Calculated properties

When PbZn$_{4}$S$_{4}$Te in R3m is calculated with MACE-MPA-0 (machine-learned potential), the cell volume V (hexagonal axes) is 738.6 Å³ and the number of atoms in the cell is 30.
We ran DFT (r2SCAN) on NbAgIn$_{2}$ intermetallic in P4/mmm and found that its cell volume V is 77.40 Å³ and its number of atoms in the cell is 4.
We ran DFT (r2SCAN) on Pb$_{5}$SnSe$_{6}$ (lead tin selenide) in P-3m1 and found that its cell volume V (12 atoms) is 349.6 Å³ and its volume per atom is 29.13 Å³.
We ran DFT-PBEsol on YGaAlN$_{3}$ (yttrium gallium aluminum nitride) in Amm2 and found that its cell volume V (Z = 4) is 275.9 Å³.
When Cs$_{2}$ZnGe$_{3}$Se$_{8}$ in P2$_{1}$2$_{1}$2$_{1}$ is calculated with r²SCAN+D3, the cell volume V is 1688 Å³, the number of formula units Z is 4 and the volume per atom is 30.14 Å³.
When Y$_{2}$MgO$_{4}$ (yttrium magnesium oxide) in P-3m1 is calculated with DFT (r2SCAN), the cell volume V (70 atoms) is 904.4 Å³.
When NbTe$_{4}$ (niobium telluride) in P4/mcc is calculated with DFT-PBEsol, the cell volume V (Z = 2) is 285.6 Å³.
We ran r²SCAN+rVV10 on LaRh$_{2}$B$_{2}$N in I4/mmm and found that its cell volume V (Z = 2) is 149.9 Å³.
We ran DFT-PBE on LuTaO$_{4}$ (lutetium tantalum oxide) in I4$_{1}$/amd and found that its cell volume V (Z = 4) is 343.8 Å³.
When cubic ZrOS is calculated with DFT (r2SCAN), the cell volume V (Z = 4) is 187.4 Å³ and the volume per atom is 15.62 Å³.
When RuCuAl$_{4}$ intermetallic in C2/m is calculated with DFT-PBEsol, the cell volume V is 166.2 Å³ and the number of formula units Z is 2.
When Y$_{2}$Pt$_{2}$Te$_{5}$ (yttrium platinum telluride) in C2/m is calculated with r²SCAN+rVV10, the cell volume V is 1583 Å³ and the number of atoms in the cell is 54.
We ran DFT-PBEsol on FeCo$_{3}$PdNi$_{3}$ intermetallic in P-4m2 and found that its cell volume V is 88.53 Å³ and its number of atoms in the cell is 8.
When Ac$_{6}$IrO$_{12}$ (actinium iridium oxide) in R-3 is calculated with DFT (r2SCAN), the cell volume V (hexagonal axes) is 1004 Å³, the number of formula units Z is 3 and the volume per atom is 17.61 Å³.
When WTiMo2Te8 in No. 25 is calculated with optB88-vdW, the cell volume V (12 atoms) is 330.9 Å³ and the volume per atom is 27.58 Å³.
When Re$_{9}$Cu$_{3}$Al$_{8}$ intermetallic in I4/mmm is calculated with DFT (r2SCAN), the cell volume V is 555.2 Å³, the number of atoms in the cell is 40 and the volume per atom is 13.88 Å³.
When CoPt$_{4}$Ni intermetallic in P4/mmm is calculated with PET-OMat-S (machine-learned potential), the cell volume V (6 atoms) is 84.76 Å³.
When V$_{3}$Mn intermetallic in Pm-3n is calculated with DFT (r2SCAN), the cell volume V (8 atoms) is 104.4 Å³ and the volume per atom is 13.05 Å³.
We ran SevenNet-0 (machine-learned potential) on Al5Cu2Ni3 in C2/m and found that its cell volume V (20 atoms) is 265.6 Å³.
We ran PET-OMAD-S (machine-learned potential) on HfZrGa$_{2}$ intermetallic in Amm2 and found that its cell volume V is 147.7 Å³ and its number of formula units Z is 2.
When TaReS3Te in P3m1 is calculated with HSE06+D3(BJ), the cell volume V (6 atoms) is 108.9 Å³.
We ran DFT-PBEsol on TiIrGe in P63/mmc and found that its cell volume V (6 atoms) is 87.55 Å³.
We ran DFT (r2SCAN) on Si$_{2}$O$_{3}$ in R-3c and found that its cell volume V (hexagonal axes, Z = 6) is 457.8 Å³.
When GaNb4Te4Se4 in F-43m is calculated with DFT-PBE, the cell volume V (Z = 4) is 1352 Å³.
We ran DFT (r2SCAN) on Y$_{3}$Ni$_{2}$Ge$_{3}$Si in Fdd2 and found that its cell volume V is 1371 Å³ and its number of atoms in the cell is 72.
When SnIr$_{2}$O$_{7}$ (tin iridium oxide) in P2$_{1}$/c is calculated with r²SCAN+rVV10, the cell volume V is 451.2 Å³ and the number of atoms in the cell is 40.
When Co$_{3}$NiMn$_{4}$ intermetallic in Im-3m is calculated with hybrid DFT (HSE06), the cell volume V is 206.6 Å³, the number of atoms in the cell is 16 and the volume per atom is 12.91 Å³.
When CaBiO$_{2}$Cl in Pnma is calculated with HSE06+D3, the cell volume V is 387.0 Å³ and the number of formula units Z is 4.
We ran r²SCAN+rVV10 on CoTe (cobalt telluride) in P6$_{3}$/mmc and found that its cell volume V (Z = 2) is 73.32 Å³.
When wadsleyite (Mg$_{2}$SiO$_{4}$) in Imma is calculated with rigid-ion Morse (force field), the cell volume V is 553.3 Å³ and the number of atoms in the cell is 56.
When hexagonal GaTe in P63/mmc is calculated with PBE+D4, the cell volume V (Z = 4) is 236.1 Å³.
When 1T-LiTiS$_{2}$ in P-3m1 is calculated with DFT-PBE, the cell volume V (Z = 1) is 63.64 Å³ and the volume per atom is 15.91 Å³.